Computed values

Task: estimate the DFT-r2SCAN result for BaMgAl2Sn [Imm2].
Answer: perceptual lightness L* 79, CIELAB a* -1, CIELAB b* -3 and colour coordinate C* (CIELAB) 3